Simulation summary

cubic lithium sulfide by SCAN → cell volume V (Z = 4) 185.1 Å³, volume per atom 15.43 Å³
MgCd2ZnTe4 [I-4] by r2SCAN → cell volume V 529.4 Å³, number of formula units Z 2
SrCd2PtPb [I4mm] by PBEsol → unit cell volume (10 atoms) 250.4 Å³
PuTaO6 [C2/m] by r2SCAN → unit cell volume 234.2 Å³, number of atoms in the cell 16